When MgZrNi$_2$ [Immm] is calculated with PBEsol+DMFT, the Sommerfeld constant is 7.680 mJ/(mol K²).